DFT results

- BaCaS4SeSnSr2 [#1], start: r²SCAN: G0W0 from r²SCAN minimum direct G0W0 band gap (r2SCAN starting point) 2.75 eV, energy of the minimum direct gap above E_g in r²SCAN-based G₀W₀ 0.00 eV